Within r2SCAN meta-GGA, Sc5HfN4 [C2/m] is found to have a DOS at E_F with SOC of 0.33 per eV per atom and a SOC-corrected cohesive energy of 6.23 eV/atom.
Within r2SCAN meta-GGA, MgPdPt4Sb [P4/mmm] is found to have a DOS at E_F with SOC of 0.36 per eV per atom.